Simulation summary

Ta3TiC (P21/m) / r2SCAN / volume of the unit cell 1227 Å³ / number of formula units Z 16
MoP (P-6m2) / PBE / volume of the unit cell (2 atoms) 29.15 Å³